Simulation summary

With DFT (r2SCAN), we obtain for a (001) slab of Co₂Ni₃Cu in P4/mmm (outermost layer Ni, subsurface Co) a work function φ of 4.56 eV.
With DFT (r2SCAN), we obtain for a (110) slab of La₂Rh₆B in Fm-3m (outermost layer La₂Rh₂B, subsurface 4 Rh) a work function φ of 2.98 eV.
With DFT (r2SCAN), we obtain for the (10-10) surface of Mg2Rh in P-62m (19.4 Å film) a work function φ of 3.76 eV.
Calculations on a (10-11) slab of Nb₂Ru₃Ge₂ in R3m (outermost layer Nb, subsurface Ru, Ge, Ru, Nb and Ru) with DFT (r2SCAN) yield a work function φ of 3.29 eV.